Crystal	Space group	Theory	Magnetization M [μ_B/atom]
Sc3CrO6	R-3	rVV10	0.30